Simulation summary

| crystal | space group | functional | result |
|---|---|---|---|
| GaO4P | I-4 | BLYP | unit cell volume 194.8 Å³; number of atoms in the cell 12; volume per atom 16.23 Å³ |
| ZrS2IBr | P-1 | PET-OMAD-S+D3(BJ) (machine-learned potential) | unit cell volume 254.0 Å³; number of atoms in the cell 10 |
| AgAlTe2 | Pmn21 | r2SCAN+rVV10 | volume of the unit cell 244.0 Å³; number of formula units Z 2 |
| Ho2Rh5B4 | Fmmm | r2SCAN+rVV10 | volume of the unit cell (Z = 4) 584.3 Å³ |
| FeCo4Pt | F-43m | GGA-PBEsol | unit cell volume 279.3 Å³; number of formula units Z 4 |
| Au2I4RbTl | I222 | PET-MAD-S 1.6 (machine-learned potential) | unit cell volume (16 atoms) 639.8 Å³; volume per atom 39.98 Å³ |
| BeCu2S4Si | I-42m | r2SCAN+D3(BJ) | cell volume V 261.1 Å³; number of atoms in the cell 16; volume per atom 16.32 Å³ |
| BaSi2SrZn2 | P-3m1 | HSE | volume of the unit cell 153.5 Å³; number of formula units Z 1; volume per atom 25.58 Å³ |
| MnCuF4 | Cmmm | PET-OMat-S (machine-learned potential) | volume of the conventional unit cell (Z = 2) 150.4 Å³ |
| O3SnZr | R-3 | rVV10 | unit cell volume (hexagonal axes, Z = 6) 525.5 Å³ |
| Al2AsSb | I-42d | HSE | conventional cell volume 415.1 Å³; number of atoms in the cell 16; volume per atom 25.95 Å³ |
| GaMn2O6V | R3 | GGA-PBEsol | volume of the unit cell (hexagonal axes) 299.5 Å³; number of formula units Z 3 |
| AgBa4P | P4/mmm | r²SCAN | unit cell volume 247.7 Å³; number of atoms in the cell 6 |
| Ta7Mo | I4/mmm | EAM (force field) | volume of the conventional unit cell (Z = 2) 282.3 Å³ |
| Pd2PtZn2O8 | C2/m | GGA-PBEsol | volume of the unit cell 294.9 Å³; number of formula units Z 2 |
| MgSe2Zn | R3m | GGA-PBEsol | conventional cell volume (hexagonal axes) 290.8 Å³; number of atoms in the cell 12; volume per atom 24.23 Å³ |
| Ca2MnN2 | C2/m | r2SCAN+rVV10 | unit cell volume 308.4 Å³; number of atoms in the cell 20; volume per atom 15.42 Å³ |
| Mg6SiSn2 | Immm | r²SCAN | unit cell volume 435.6 Å³; number of formula units Z 2 |
| CdCu4Sc | F-43m | MACE-MPA-0 (machine-learned potential) | conventional cell volume 355.6 Å³; number of formula units Z 4; volume per atom 14.82 Å³ |
| B2C2Th | P4/mbm | r²SCAN | volume of the conventional unit cell 111.3 Å³; number of formula units Z 2 |
| K4Zr3Sn2S10 | C2 | r2SCAN+rVV10 | cell volume V (Z = 2) 967.1 Å³ |
| IMgN3Zr2 | P4/mmm | GGA-PBEsol | cell volume V (Z = 1) 106.2 Å³; volume per atom 15.17 Å³ |
| Ti6CoGa2 | P-62m | r2SCAN+rVV10 | unit cell volume 141.0 Å³; number of atoms in the cell 9 |
| C42H24N16O2 | P-1 | rVV10 | unit cell volume 888.0 Å³; number of atoms in the cell 84 |